{"formula": "rhombohedral Ti2ZrB6", "sg": "R-3m", "xc": "HSE06", "theoretical electronic band gap [eV]": 0.00}
{"formula": "Zn2Ge2AsP3", "sg": "Fmm2", "xc": "r²SCAN+D4", "theoretical electronic band gap [eV]": 0.20}
{"formula": "rutile TiO2", "sg": "P42/mnm", "case": "+1% uniaxial strain along [100]", "xc": "GFN1-xTB (tight binding)", "theoretical electronic band gap [eV]": 1.48, "experiment": "unstrained TiO2 (rutile, P42/mnm): band gap = 3.0 eV (bulk)"}
{"formula": "tetragonal Ca2SO", "sg": "P4/mmm", "xc": "HSE06+D3(BJ)", "theoretical electronic band gap [eV]": 3.54}
{"formula": "Li2Pb2Te3", "sg": "R-3m", "xc": "HSE06", "theoretical electronic band gap [eV]": 1.49}
{"formula": "tetragonal ScTbH4", "sg": "P4/mmm", "xc": "r2SCAN", "remark": "4f levels left out", "theoretical electronic band gap [eV]": 0.00}
{"formula": "lithium tetrahydroborate phase III", "xc": "DD-RSH-CAM", "theoretical electronic band gap [eV]": 8.99}
{"formula": "orthorhombic CeCl2F6", "sg": "Imm2", "xc": "HSE06", "theoretical electronic band gap [eV]": 2.01}
{"formula": "double perovskite calcium magnesium tungstate", "xc": "DD-r²SCANH with spin-orbit coupling", "theoretical electronic band gap [eV]": 5.79}
{"formula": "2H-zinc(II) selenide", "case": "+3% biaxial strain in (0001), no Poisson relaxation", "xc": "HSE06@PBE", "theoretical electronic band gap [eV]": 2.13, "experiment": "unstrained ZnSe (wurtzite, P63mc): band gap = 2.8 eV (300 K, direct)"}
{"formula": "NaBiTeSe", "sg": "P3m1", "case": "2 + 2 superlattice", "xc": "HSE06", "theoretical electronic band gap [eV]": 1.25}
{"formula": "orthorhombic Os3Ta8B6", "sg": "Cmmm", "xc": "PBE", "theoretical electronic band gap [eV]": 0.00}
{"formula": "orthorhombic MoTiN2", "sg": "Imm2", "case": "-1.6% (001) biaxial strain", "xc": "PBEsol", "theoretical electronic band gap [eV]": 0.00}
{"formula": "tetragonal ordered Cd0.5Zn0.5S", "sg": "P-4m2", "case": "1 GPa", "xc": "LDA", "theoretical electronic band gap [eV]": 1.28}
{"formula": "tetragonal ordered SrHf0.5Zr0.5O3", "sg": "P4/mmm", "xc": "HSE06", "theoretical electronic band gap [eV]": 4.96}
{"formula": "LuBi2O4Br", "sg": "P4/mmm", "case": "start: r²SCAN", "xc": "GW (G0W0 from r²SCAN)", "theoretical electronic band gap [eV]": 2.80}